Calculations on rhombohedral Na6TeO6 (space group R-3) with r²SCAN yield a conventional cell volume (hexagonal axes) of 504.7 Å³ and a number of formula units Z of 3. Calculations on orthorhombic LaRhIn2 intermetallic (space group Cmcm) with r²SCAN yield a conventional cell volume of 371.7 Å³ and a number of formula units Z of 4. With MACE-MPA-0 (machine-learned potential), we obtain for Mn7PdN2 (space group P4/mmm) (remark: not the ground state) a cell volume V of 110.0 Å³ and a number of atoms in the cell of 10. With PET-OMat-S (machine-learned potential), we obtain for hexagonal scandium rhenium carbide ScReC2 (space group P6_3/mmc) a unit cell volume of 86.81 Å³ and a number of formula units Z of 2. With HSE, we obtain for orthorhombic yttrium scandium indium nitride Y3Sc2InN6 (space group Cmmm) a unit cell volume (Z = 2) of 317.4 Å³ and a volume per atom of 13.22 Å³. With r²SCAN, we obtain for Cs2MgSb (space group R3m) a cell volume V (hexagonal axes, Z = 3) of 683.2 Å³. Calculations on tetragonal cesium palladium cadmium telluride CsPd4CdTe2 (space group P4/mmm) with r²SCAN yield a cell volume (8 atoms) of 210.2 Å³. With HSE, we obtain for rhombohedral lutetium magnesium tantalum oxide LuMg2TaO6 (space group R3) a unit cell volume (hexagonal axes, 30 atoms) of 343.8 Å³. With r²SCAN, we obtain for rhombohedral PdPtAg2 intermetallic (space group R3m) a volume of the conventional unit cell (hexagonal axes, Z = 3) of 191.8 Å³ and a volume per atom of 15.98 Å³. Calculations on tetragonal francium copper chloride Fr2CuCl5 (space group P4/mmm) with GGA-PBEsol yield a volume of the unit cell (Z = 1) of 259.9 Å³ and a volume per atom of 32.49 Å³. With HSE, we obtain for cubic lithium magnesium nitride LiMgN (space group F-43m) a unit cell volume of 121.2 Å³, a number of atoms in the cell of 12 and a volume per atom of 10.10 Å³. Calculations on orthorhombic ZnGeAsP (space group I2_12_12_1) with r²SCAN yield a volume of the unit cell of 338.6 Å³, a number of atoms in the cell of 16 and a volume per atom of 21.16 Å³. With GGA-PBE, we obtain for tetragonal HfTiGe2O8 (space group I-4m2) a unit cell volume of 272.4 Å³ and a number of formula units Z of 2. With PET-MAD-S 1.6 (machine-learned potential), we obtain for Sn2GeSe3 (space group C2/c) a unit-cell volume of 622.5 Å³ and a number of atoms in the cell of 24. With WC, we obtain for trigonal ScBN2 (space group P3m1) a cell volume (4 atoms) of 39.98 Å³. With r²SCAN, we obtain for orthorhombic ordered CdSe0.25S0.75 (space group Amm2) a unit-cell volume (16 atoms) of 420.7 Å³.